r²SCAN predicts that Li$_{2}$PaIrO$_{6}$ in #148 has an electron effective mass of 6.50 m₀.

r2SCAN+rVV10 gives FeGa2S4 in P-3m1 a net magnetic moment μ of 0.00 Bohr magnetons per atom.

r²SCAN predicts that La$_{10}$In$_{3}$Te$_{3}$ in #189 has a plasma frequency of 1.44 eV, an RMS Fermi velocity of 1.88 ×10⁵ m/s, a λ × ρ$_{0}$ of 49.7 ×10⁻¹⁶ Ω m², a minimum plasma frequency of 1.35 eV, a maximum plasma frequency of 1.60 eV and a resistivity–mean free path product along the best axis of 42.2 ×10⁻¹⁶ Ω m².

r2SCAN+U+rVV10 predicts that NaTl$_{3}$Mn$_{2}$Br$_{9}$ in #164 has a shortest Mn–Br distance of 2.54 angstrom, a shortest Na–Br distance of 2.75 angstrom and a shortest Tl–Br distance of 3.58 angstrom.

r²SCAN predicts that Fe$_{5}$Pt in #65 has a modulus of elasticity in shear of 69.8 GPa, a modulus of elasticity in tension of 187 GPa, a Poisson's ratio (μ) of 0.34, a crystallographic density D$_{x}$ of 10.4 g/cc, a bulk modulus of 191 GPa and a universal elastic anisotropy index of 1.4.

r2SCAN with HSE06 band edges gives the point defect O$_{\mathrm{i}}$ in alpha-Li$_{5}$AlO$_{4}$ a zero-phonon line (ZPL) for hole capture at q = -1 of 3.75 eV, a lattice relaxation energy for hole capture by the -1 charge state of 2.48 eV, a mean phonon energy ħω for hole capture at q = -1 of 37 meV, a lower limit on the Huang–Rhys factor for hole capture by a center of charge -1 of 67.8, a classical barrier ΔE$_{b}$ for non-radiative hole capture in the -1 charge state of 0.16 eV and an emission peak energy for radiative hole capture in charge state -1 of 1.28 eV.

AMSET without the carriers' screening of phonons (r2SCAN's bands fitted to HSE06's, with spin-orbit coupling) predicts that MgTe in Fm-3m (temperature: 900, bands: hse06, carriers: electrons, doping: 19) has an electron mobility at 900 K (AMSET) of 29 cm2/V·s, an AMSET electron mobility along the second-best axis at 900 K of 29 cm2/V·s, a polar optical phonon (POP) fraction of intrinsic electron scattering at 900 K of 98 %, a 1/τ$_{POP}$ (electrons, pure crystal, 900 K) of 248.5 per ps, an electron mobility at n = 10¹⁹ cm⁻³ and 900 K (AMSET) of 28 cm2/V·s and an electrical conductivity at an electron concentration of 10¹⁹ cm⁻³ and 900 K (AMSET) of 44 S/cm.

r2SCAN+rVV10 gives Cs$_{2}$CdHfS$_{4}$ in #70 a VBM-referenced center of mass of the occupied S 3p partial DOS of -1.18 eV.

HSE06 predicts that La$_{4}$CeP$_{5}$ in #87 has a maximum absolute site-projected moment within Ce spheres of 0.99 Bohr magnetons.

PBEsol predicts that ReFePt in #156 (remark: not the ground state; without LO-TO splitting) has a highest phonon wavenumber at q = 0 (without LO–TO splitting) of 273 cm⁻¹.

r²SCAN gives EuAl2 in Fd-3m a computed E$_{g}$ of 0.00 eV.

r²SCAN gives KCuCl2F in I4/mcm a computed lowest direct bandgap of 1.04 eV.

HSE06+D3 gives LiMoSe$_{2}$ in #2 a computed lowest direct bandgap of 1.29 eV, a computed band-gap energy (incl. SOC) of 1.19 eV, a crystallographic density D$_{x}$ of 6.62 g/cc and an E$_{compound}$ − E$_{competing}$ phases of 63 meV atom⁻¹.

HSE06 predicts that GdTmCl$_{6}$ in #5 (remark: 4f levels left out) has a computed E$_{g}$ of 5.79 eV.

r2SCAN with HSE06 band edges predicts that the point defect O$_{\mathrm{F}}$ in sellaite (MgF$_{2}$) has a (0/+) thermodynamic transition level above the valence band edge of 1.33 eV, a (0/+) thermodynamic transition level below the conduction band edge of 8.14 eV, a (-/0) thermodynamic transition level above the valence band edge of 5.16 eV and a (-/0) thermodynamic transition level below the conduction band edge of 4.32 eV.

r2SCAN+U predicts that MgNiCo$_{2}$O$_{6}$ in #2 has a hole mass along an axis tilted 13° from [1−10] of 3.1 m₀ and an effective mass of holes at 7° to the c-axis of 3.9 m₀.

r²SCAN predicts that a (110)-oriented surface of Tb$_{2}$Ni$_{2}$Sn in #127 (terminated by half a layer of Tb over Ni) has a workfunction of 3.40 eV.

r2SCAN+rVV10 gives As$_{46}$Ge$_{21}$Se$_{33}$ glass (remark: a learned potential made the glass) an average BEC of As of 0.16 e, an average BEC of Ge of 2.06 e and an average BEC of Se of -1.50 e.

r²SCAN predicts that LaIrGeSi in #63 has a lanthanum 5d occupation number per atom of 2.2, an E$_{F}$-referenced center of mass of the occupied La 5d partial DOS of -2.69 eV, a lanthanum 4f occupation number per atom of 0.2, an E$_{F}$-referenced center of mass of the occupied La 4f partial DOS of -1.87 eV, an iridium 5d occupation number per atom of 8.1 and an E$_{F}$-referenced center of mass of the occupied Ir 5d partial DOS of -3.10 eV.

r2SCAN+U predicts that the (101) surface of LiCaUF8 in I-4 (ending in Li over F, from the bulk band edges) has a surface EA of 4.50 eV.

r²SCAN gives Sc$_{2}$InP in #166 a partial DOS of Sc 3d states at E$_{F}$ per eV and Sc atom of 0.68, a partial DOS of In 5s states at E$_{F}$ per eV and In atom of 0.029, a partial DOS of In 5p states at E$_{F}$ per eV and In atom of 0.43 and a partial DOS of P 3p states at E$_{F}$ per eV and P atom of 0.044.

r²SCAN gives Sr$_{2}$ScTaO$_{6}$ in #123 (+1% strain applied along the [001] axis) a mean atomic volume of 13.5 Å³/atom.

In the lab, CdS (wurtzite, P63mc) shows an electronic permittivity of 5.4. r²SCAN gives NaCl-type CdS a scattering efficiency of the most intense Raman band of 0 ×10⁻⁹ per cm per sr, a Raman scattering efficiency dS/dΩ summed over all modes of 0 ×10⁻⁹ per cm per sr and an isotropic average of the electronic dielectric tensor of 7.76.

r2SCAN+rVV10 gives C2H10Li2N2O8S2 in C2/c (remark: without LO-TO splitting) a highest phonon wavenumber at q = 0 (without LO–TO splitting) of 3273 cm⁻¹.